First-principles data

r²SCAN+SOC gives LuScNb2Si2 (space group Pmma) (remark: doubtful: it includes the strain energy of another functional's geometry) an energy relative to the P4mm order of 1.268 meV/atom.